DFT results

Compound; Space group; System; Functional; Remark; Result
trigonal Ba3P6O6N8; P-3; N-site C (C_N), site 2d at 1/3 2/3 0.57; r2SCAN with HSE06 band edges; further charges may be stable; "zero-phonon line for electron capture in charge state 0 4.61 eV; average phonon energy for electron capture in charge state 0 94 meV; PL peak position for radiative electron capture by the 0 charge state 3.55 eV"
rhombohedral Li4Ta3NbO12; R3; Li-site Eu (Eu_Li), site 3a at 0 0 0; r2SCAN with HSE06 band edges; further charges may be stable; "zero-phonon line (ZPL) for hole capture at q = +1 3.34 eV; Franck–Condon shift for hole capture at charge +1 0.64 eV; mean phonon energy of the q → q + 1 hole-capture transition with q = +1 68 meV; lower bound on the HR factor for hole capture at charge +1 9.3; classical barrier ΔE_b for non-radiative hole capture in the +1 charge state 2.86 eV; emission peak energy for radiative hole capture in charge state +1 2.70 eV"
anatase TiO2; I41/amd; N on O's site; r2SCAN with HSE06 band edges; further charges may be stable; "zero-phonon line for electron capture in charge state 0 1.97 eV; reorganisation energy λ for electron capture by a centre of charge 0 1.07 eV; average phonon energy for electron capture in charge state 0 66 meV; lower bound on the Huang–Rhys factor S for electron capture in charge state 0 16.3; classical electron capture barrier for charge state 0 0.19 eV; PL peak position for radiative electron capture by the 0 charge state 0.91 eV"
monoclinic K3PaSn2S6; C2/m; Pa-on-Sn antisite defect (Pa_Sn); r2SCAN+rVV10 with HSE06 band edges; further charges may be stable; "zero-phonon line (ZPL) for hole capture at q = 0 1.07 eV; Franck–Condon shift for hole capture at charge 0 0.30 eV; mean phonon energy of the q → q + 1 hole-capture transition with q = 0 29 meV; lower bound on the HR factor for hole capture at charge 0 10.4; classical barrier ΔE_b for non-radiative hole capture in the 0 charge state 0.48 eV; emission peak energy for radiative hole capture in charge state 0 0.76 eV"
cubic ordered Mg0.75Zn0.25Te; P-43m; Zn-site Li (Li_Zn); r2SCAN+rVV10 with HSE06 band edges; further charges may be stable; "zero-phonon line for electron capture in charge state 0 2.34 eV; reorganisation energy λ for electron capture by a centre of charge 0 0.54 eV; average phonon energy for electron capture in charge state 0 23 meV; lower bound on the Huang–Rhys factor S for electron capture in charge state 0 23.6; classical electron capture barrier for charge state 0 1.50 eV; PL peak position for radiative electron capture by the 0 charge state 1.80 eV"
Rh2O3(II)-type indium oxide; -; In-site vanadium; r2SCAN with HSE06 band edges; further charges may be stable; "zero-phonon line (ZPL) for hole capture at q = +1 1.83 eV; Franck–Condon shift for hole capture at charge +1 0.68 eV; mean phonon energy of the q → q + 1 hole-capture transition with q = +1 64 meV; lower bound on the HR factor for hole capture at charge +1 10.6; emission peak energy for radiative hole capture in charge state +1 1.14 eV"
monoclinic ordered Sc0.125Ga0.875N; Cm; N vacancy (V_N), site 2a at 0.76 0 0.65; r2SCAN with HSE06 band edges; further charges may be stable; "zero-phonon line for electron capture in charge state +2 2.68 eV; reorganisation energy λ for electron capture by a centre of charge +2 0.78 eV; average phonon energy for electron capture in charge state +2 41 meV; lower bound on the Huang–Rhys factor S for electron capture in charge state +2 19.2; classical electron capture barrier for charge state +2 1.16 eV; PL peak position for radiative electron capture by the +2 charge state 1.90 eV"
monoclinic Sr2Bi2O2Se3; C2/m; O-site F (F_O); r2SCAN with HSE06 band edges; -; "zero-phonon line (ZPL) for hole capture at q = -1 1.12 eV; Franck–Condon shift for hole capture at charge -1 0.40 eV; mean phonon energy of the q → q + 1 hole-capture transition with q = -1 18 meV; classical barrier ΔE_b for non-radiative hole capture in the -1 charge state 0.33 eV; emission peak energy for radiative hole capture in charge state -1 0.72 eV; full width at half maximum of the emission band at 300 K for hole capture at charge -1 0.35 eV"
cubic ordered Mg0.75Hg0.25Te; P-43m; Te-site N (N_Te); r2SCAN+rVV10 with HSE06 band edges; -; "zero-phonon line for electron capture in charge state 0 1.56 eV; reorganisation energy λ for electron capture by a centre of charge 0 0.52 eV; average phonon energy for electron capture in charge state 0 17 meV; lower bound on the Huang–Rhys factor S for electron capture in charge state 0 31.4; classical electron capture barrier for charge state 0 0.52 eV; PL peak position for radiative electron capture by the 0 charge state 1.04 eV"
monoclinic CaS3O10; P21/c; O-site N (N_O), site 4e at 0.18 0.65 0.35; r2SCAN with HSE06 band edges; -; "zero-phonon line for electron capture in charge state 0 4.98 eV; reorganisation energy λ for electron capture by a centre of charge 0 1.48 eV; average phonon energy for electron capture in charge state 0 91 meV; lower bound on the Huang–Rhys factor S for electron capture in charge state 0 16.2; classical electron capture barrier for charge state 0 2.08 eV; PL peak position for radiative electron capture by the 0 charge state 3.51 eV"
X2 phase yttrium orthosilicate; -; Y-site Zr (Zr_Y), site 8f at 0.14 0.12 0.84; HSE06; -; "zero-phonon line (ZPL) for hole capture at q = 0 5.43 eV; Franck–Condon shift for hole capture at charge 0 1.23 eV; mean phonon energy of the q → q + 1 hole-capture transition with q = 0 72 meV; lower bound on the HR factor for hole capture at charge 0 17.1; classical barrier ΔE_b for non-radiative hole capture in the 0 charge state 3.57 eV; emission peak energy for radiative hole capture in charge state 0 4.20 eV"
rhombohedral CdGaAsS; R3m; As vacancy (V_As); r2SCAN with HSE06 band edges; further charges may be stable; "zero-phonon line (ZPL) for hole capture at q = +2 0.72 eV; Franck–Condon shift for hole capture at charge +2 0.79 eV; mean phonon energy of the q → q + 1 hole-capture transition with q = +2 14 meV; lower bound on the HR factor for hole capture at charge +2 57.2; classical barrier ΔE_b for non-radiative hole capture in the +2 charge state 0.00 eV"
SrO2; C2/c; interstitial H; r2SCAN with HSE06 band edges; -; "zero-phonon line for electron capture in charge state 0 3.48 eV; reorganisation energy λ for electron capture by a centre of charge 0 1.15 eV; average phonon energy for electron capture in charge state 0 43 meV; lower bound on the Huang–Rhys factor S for electron capture in charge state 0 26.7; classical electron capture barrier for charge state 0 1.17 eV; PL peak position for radiative electron capture by the 0 charge state 2.32 eV"
chalcopyrite copper aluminum ditelluride; -; Al-on-Te antisite defect (Al_Te); r2SCAN+rVV10 with HSE06 band edges; further charges may be stable; "zero-phonon line (ZPL) for hole capture at q = -1 1.22 eV; Franck–Condon shift for hole capture at charge -1 0.18 eV; mean phonon energy of the q → q + 1 hole-capture transition with q = -1 22 meV; lower bound on the HR factor for hole capture at charge -1 8.3; classical barrier ΔE_b for non-radiative hole capture in the -1 charge state 1.46 eV; emission peak energy for radiative hole capture in charge state -1 1.03 eV"
CsK2Ho(PO4)2; P-3m1; K on Ho's site; r2SCAN with HSE06 band edges; further charges may be stable; "zero-phonon line for electron capture in charge state -1 4.45 eV; reorganisation energy λ for electron capture by a centre of charge -1 1.61 eV; average phonon energy for electron capture in charge state -1 80 meV; lower bound on the Huang–Rhys factor S for electron capture in charge state -1 20.2; classical electron capture barrier for charge state -1 1.26 eV; PL peak position for radiative electron capture by the -1 charge state 2.84 eV"
tetragonal PdTiO4; I41md; Ti self-interstitial (Ti_i); r2SCAN with HSE06 band edges; further charges may be stable; "zero-phonon line (ZPL) for hole capture at q = +2 1.32 eV; Franck–Condon shift for hole capture at charge +2 0.48 eV; mean phonon energy of the q → q + 1 hole-capture transition with q = +2 40 meV; lower bound on the HR factor for hole capture at charge +2 11.8; classical barrier ΔE_b for non-radiative hole capture in the +2 charge state 0.37 eV; emission peak energy for radiative hole capture in charge state +2 0.84 eV"